With r2SCAN+rVV10, we obtain for KAs₂BrCl₆ (space group Cmcm) a density of 2.50 g/cm3, an energy above the convex hull of competing phases of 53 meV per atom and a cohesive energy of 2.72 eV per atom. Calculations on InNb₆Se₂S₆ (space group P3̄) with r2SCAN+rVV10 yield a density of 5.96 g/cm3, an energy above the convex hull of competing phases of 31 meV per atom, a cohesive energy of 5.62 eV per atom and a D(EF) of 0.19 per eV per atom. With r2SCAN+rVV10, we obtain for YAgZn₂Te₄ (space group P3m1) a density of 5.85 g/cm3, an energy above the convex hull of competing phases of 29 meV per atom and a cohesive energy of 3.39 eV per atom. With r2SCAN+U+rVV10, we obtain for Tl₄Fe₃Cl₁₂ (space group C2/m) a density of 5.06 g/cm3. With DFT-r2SCAN, we obtain for RbAuI₃ (space group C2/m) a density of 5.22 g/cm3, an energy above the convex hull of competing phases of -12 meV per atom and a cohesive energy of 2.37 eV per atom. Calculations on La2AsTe (space group P63/mmc) with DFT-r2SCAN yield a density of 6.18 g/cm3, an energy above the convex hull of competing phases of -41 meV per atom, a cohesive energy of 5.13 eV per atom and a D(EF) of 0.54 per eV per atom. With DFT-r2SCAN, we obtain for YGa₂ (space group P6/mmm) a density of 6.07 g/cm3 and a D(EF) of 0.36 per eV per atom. Calculations on LaI₂Br (space group P1̄) (no spin) with r2SCAN+rVV10 yield a density of 5.33 g/cm3 and a cohesive energy of 4.07 eV per atom.